Formula  Space group  Functional  Remark  Result
Zr3Co2Cu3  P-62m  r²SCAN  -  net magnetisation 0.00 μB per formula unit
tetragonal CsRu2As2  I4/mmm, no. 139  r2SCAN+rVV10  -  net magnetisation per formula unit 0.00 Bohr magnetons
tetragonal Ag16Mg7PdSi8Se32  P-42m, no. 111  HSEsol  -  magnetic moment 0.00 μB per formula unit
HfNbO4  C2/m  r²SCAN  -  total magnetic moment 0.00 μB/formula unit
orthorhombic TbNi2BeB5  Imm2, no. 44  r²SCAN  4f moments left out  net moment per formula unit 0.00 μB
hexagonal WB2S4  P63/mmc, no. 194  r2SCAN+rVV10  -  magnetic moment 0.00 μB per formula unit
hexagonal Hf3Ru3SiP2  P-62m, no. 189  GGA-PBE  -  net magnetic moment 0.00 μB per formula unit
monoclinic Zr2Ta2O9  Pm, no. 6  HSE  -  total spin moment per formula unit 0.00 μB
SiPN3  Cc  r²SCAN  -  magnetic moment 0.00 μB per formula unit
triclinic MnSb2F12  P-1, no. 2  DFT-LDA  other calculations of this phase find no net moment  magnetic moment per formula unit 5.00 μB
La8Ir24Al15Sn  Cmm2  r²SCAN  -  net magnetisation 0.00 μB per formula unit
tetragonal LiMgIn  I4mm, no. 107  GGA-PBEsol  -  magnetic moment 0.00 μB/formula unit
TcRu3  P63/mmc  r²SCAN  -  net magnetisation 0.00 μB per formula unit
tetragonal MnTi4N5  I4/m, no. 87  r²SCAN  -  magnetic moment per formula unit 0.00 μB
Li2NpO4  Pnma  r²SCAN  -  net magnetisation per formula unit 0.00 Bohr magnetons
Y2ScH3Te3  P-62m  r2SCAN+rVV10  -  magnetic moment 0.00 μB/formula unit
hexagonal Fe3GaGe2  P6/mmm, no. 191  r²SCAN  -  magnetic moment 0.00 μB per formula unit
hexagonal cesium nickel fluoride  -  r2SCAN+rVV10  the magnetic order is undecided  total magnetic moment 2.0 μB per formula unit
rhombohedral MnNi2Al4  R-3m, no. 166  BEEF-vdW  other calculations of this phase find no net moment  total spin moment 1.82 μB per formula unit
rammelsbergite (nickel diarsenide)  -  r²SCAN  -  magnetic moment 0.00 μB per formula unit
PuIr3B2  P6/mmm  DFT-LDA  other calculations of this phase find no net moment  net moment 5.13 μB/formula unit
trigonal Ti2MnCo2Sb3  P3m1, no. 156  r²SCAN  the magnetic order is undecided  total spin moment per formula unit 4.02 μB
monoclinic SrLaMnNbO6  Pc, no. 7  r²SCAN  -  magnetic moment per formula unit 0.00 μB
hexagonal FeTaS4  P-6m2, no. 187  GGA-PBEsol  another spin order may be lower  total spin moment per formula unit 1.38 μB
trigonal MgZn4S5  P3m1, no. 156  r²SCAN  -  magnetic moment 0.00 μB per formula unit
monoclinic MnFe7  P2/m, no. 10  WC  another spin order may be lower  net magnetic moment 15.93 μB per formula unit
cubic PbVO3  Pm-3m, no. 221  revPBE  doubtful  total spin moment per formula unit 0.71 μB
rhombohedral La2Cu2Te  R-3m, no. 166  r²SCAN  -  magnetic moment per formula unit 0.00 μB
orthorhombic TaRhCoPt  Pmmm, no. 47  DFT-LDA  -  total spin moment 0.24 μB per formula unit
rhombohedral FeRh4Si2  R-3m, no. 166  r²SCAN  -  total spin moment 4.25 μB per formula unit
orthorhombic Cr3Co6InGa2  Immm, no. 71  GGA-PBEsol  another spin order may be lower  magnetic moment per formula unit 9.10 μB
cubic InMnF4  P-43m, no. 215  GGA-PBEsol  not the ground state  total spin moment 4.28 μB per formula unit